Simulation summary

Y₂Sc₂AlN₅ (Cm); DFT-PBEsol; unit cell volume (Z = 2) 242.0 Å³
K₅CuSe₃ (P6̄2m); PBE+D3; unit cell volume (Z = 1) 313.7 Å³
Ba₃Pd₂Sn₄ (C2/m); DFT (r2SCAN); unit cell volume (18 atoms) 583.7 Å³; volume per atom 32.43 Å³
Ba₅Cd₂Sb₄O₂ (C2/m); r2SCAN+rVV10; unit cell volume (26 atoms) 766.5 Å³; volume per atom 29.48 Å³
CuZr₂N (R3̄m); DFT-PBEsol; unit cell volume (hexagonal axes, 12 atoms) 179.9 Å³
GdCr₄Ga₂ (P4₂/mnm); PBE+U; unit cell volume 225.8 Å³; number of atoms in the cell 14
FeCd2Al3Ga3 (P-62m); DFT (r2SCAN) (remark: doubtful); unit cell volume 157.1 Å³; number of atoms in the cell 9
Ag₂Ga₄As₂Se₃S (C2); DFT-PBEsol; unit cell volume 558.0 Å³; number of atoms in the cell 24